Calculated properties

crystal	symmetry	system	theory	remark	result
Fr2PtSb	Amm2	121Sb Mössbauer effect	r2SCAN+rVV10	-	site-averaged isomer shift δIS (rel. to InSb) 0.70 mm/s
ScBr3	-	Se on the Br site in a sheet, x_Se = 16.7%	sX-LDA	-	E_vac − E_CBM 6.0 eV
Ca2GaGeN	P21/m	-	r2SCAN+SOC	The undoped crystal's own electrons and holes change the coefficient by 10 μV/K or more up to 10¹⁹ per cm³ at 300 K, up to 10¹⁹ at 600 K and up to 10²⁰ at 900 K, and the second set's often at heavier doping and lower temperature too. Those values hang on the gap, and on giving electrons and holes the same relaxation time. r2SCAN usually makes a gap too narrow. HSE06 gives these bands a gap of 0.42 eV	undoped electrical conductivity over relaxation time along the best-conducting direction at 300 K 1.0 ×10¹⁸ per Ω m s; undoped electrical conductivity over relaxation time along the best-conducting direction at 600 K 7.3 ×10¹⁸ per Ω m s; undoped electrical conductivity over relaxation time along the best-conducting direction at 900 K 18 ×10¹⁸ per Ω m s; second-largest principal value of intrinsic σ/τ at 300 K 0.19 ×10¹⁸ per Ω m s; second-largest principal value of intrinsic σ/τ at 600 K 1.3 ×10¹⁸ per Ω m s; second-largest principal value of intrinsic σ/τ at 900 K 2.8 ×10¹⁸ per Ω m s
CsNa(ClO4)2	R-3m	-	r²SCAN	-	convex hull distance ΔE_hull 35 meV atom⁻¹; cohesive energy per atom 2.97 eV/atom; volumetric mass density 3.17 g/cc
KYCdCl6	P-31c	-	r2SCAN+rVV10	-	single-crystal elastic constant C11 40.1 GPa; single-crystal elastic constant C12 22.2 GPa; single-crystal elastic constant C13 14.0 GPa; single-crystal elastic constant C33 17.2 GPa; single-crystal elastic constant C44 8.9 GPa; single-crystal elastic constant C15 4.5 GPa
TaNbWMo3	P21/m	-	r²SCAN	-	Re(ε) at 633 nm -3.0; imaginary part of the dielectric constant at a wavelength of 633 nm 27
ordered TaW0.5Mo0.5	P4/mmm	-	r²SCAN	-	reflectance at 450 nm 49 %; reflectance at 550 nm 49 %; reflectance at 633 nm 54 %; reflectance at 650 nm 56 %
Mg2AlSbN4	Pmn21	-	HSE06	-	volumetric mass density 4.214 g/cc; mean distance to the closest neighbouring atom 1.946 Å; lattice constant a 6.483 Å; lattice parameter b 5.838 Å; c lattice constant 5.276 Å; mean distance d_avg of the 4 nearest atoms from the Al site 1.900 Å
WSe2 (0001) on top of AgLaOS (001)	-	-	r2SCAN+rVV10 with HSE06 band edges	-	Ev(film) - Ev(substrate) -0.66 eV; Ec(film) - Ec(substrate) -1.64 eV
Li2Pb2Se3	C2/m	-	optB88-vdW	-	bulk elastic modulus 26 GPa
MoPt3Si2	P4/mmm	-	r2SCAN-L	-	volume per atom 15 Å3/atom
GaTiSbO6	P42nm	holes	HSE06+SOC	-	thermopower at 300 K for a doping level of 1e+18 cm⁻³ 546 μV K⁻¹; thermopower at 300 K for a doping level of 1e+19 cm⁻³ 349 μV K⁻¹; thermopower at 300 K for a doping level of 1e+20 cm⁻³ 163 μV K⁻¹; thermopower at 300 K for a doping level of 1e+21 cm⁻³ 43 μV K⁻¹